Calculated properties

Compound	Space group	System	Theory	Result	experiment
orthorhombic CdAg₂GeS₄	No. 33	temp. 300 K	r2SCAN	lattice component of thermal conductivity (κ_l) 0.47 W/mK; lattice thermal conductivity κ_l in the absence of isotopic disorder 0.48 W/mK; phonon thermal conductivity κ_ph in grains of size 100 nm 0.39 W/mK; thermal diffusivity due to phonons 0.29 mm²/s; volumetric heat capacity at constant volume 1.65 MJ/(m³ K); heat-capacity-weighted anharmonic phonon linewidth as a percentage of frequency 5.5	-
tetragonal NbO₂ (niobium(IV) oxide)	No. 141	-	r2SCAN	400–700 nm absorption cross section per volume of a sphere in water in the small-particle limit 43 μm²/μm³; 700–1350 nm absorption cross section per volume of a sphere in water in the small-particle limit 3.4 μm²/μm³	-
triclinic Pt₄Pd₇Ta	No. 2	-	r2SCAN	bare plasma frequency ω_pl 3.77 eV; RMS Fermi velocity 2.92 ×10⁵ m/s; ρλ 11.9 ×10⁻¹⁶ Ω m²; lowest plasma frequency ω_p 3.16 eV; Drude plasma energy (maximum over directions) 4.51 eV; ρλ along the most favorable axis 9.17 ×10⁻¹⁶ Ω m²	-
hexagonal RaMnCO₃F₂	No. 176	-	r2SCAN+U	Mn-site μ_spin magnitude (incl. SOC) 4.15 μB	-
monoclinic AlNbO₄ (aluminum orthoniobate)	No. 13	electron transport	r2SCAN with spin–orbit coupling	900 K Seebeck coefficient when doped to 1e+18 carriers per cubic centimeter -813 uV/K; 900 K Seebeck coefficient when doped to 1e+19 carriers per cubic centimeter -614 uV/K; 900 K Seebeck coefficient when doped to 1e+20 carriers per cubic centimeter -417 uV/K; 900 K Seebeck coefficient when doped to 1e+21 carriers per cubic centimeter -227 uV/K	-
hexagonal ZrScN	No. 187	-	r2SCAN	unscreened Drude plasma frequency ħω_p 2.16 eV; smallest principal Drude plasma energy ħω_p 1.35 eV; lowest volume plasmon energy E_p 14.43 eV; solar energy absorption of an opaque layer 47 %; VLT (10 nm film) 28 %; hyperbolic bandwidth 0.00 eV	-
orthorhombic IrFeY₂O₇	No. 74	-	r2SCAN+U	avg. Bader vol. (Y) 12.1 Å^3; avg. Bader vol. (Fe) 7.7 Å^3; avg. Bader vol. (Ir) 11.7 Å^3; avg. Bader vol. (O) 12.4 Å^3	-
rock-salt hafnium(III) nitride	No. 225	-	rVV10	longitudinal sound velocity 5.84 km/s; v_T 3.28 km/s; Debye temperature θ_D 469 K	Debye temperature = 291 K (NaCl type, 298 K, diffraction, X-ray Debye-Waller factors)
triclinic Zn₂CuBaF₈	No. 2	-	r2SCAN+U	average QTAIM charge of Ba 1.75 e; average QTAIM charge of Cu 1.46 e; average QTAIM charge of Zn 1.49 e; average QTAIM charge of F -0.78 e	-
orthorhombic InS₂H	No. 31	-	r2SCAN shifted to the HSE06 gap	long-wavelength refractive index 2.54; electronic dielectric constant 6.43; n at 589 nm 2.80; long-wavelength refractive-index anisotropy 0.096; double refraction for 589 nm light 0.157; direct absorption onset at α = 1 μm⁻¹ 2.13 eV	-
Cs2LaTbS4	P2/m	-	r2SCAN+rVV10	cell volume per atom 30.6 A^3/atom	-
antiperovskite tetrairon mononitride (110)	-	terminated by a half-occupied layer of Fe over Fe₂N	r2SCAN	E_surf 2.15 J/m^2	-